Computed values

| compound | symmetry | functional | lesser of the donor's d share of the valence edge and the acceptor's d share of the conduction edge [%] |
|---|---|---|---|
| MnVAsO6 | P312 | r2SCAN+U | 46 |
| CoO<sub>8</sub>ThV<sub>2</sub> | I-4m2, #119 | r2SCAN+U | 32 |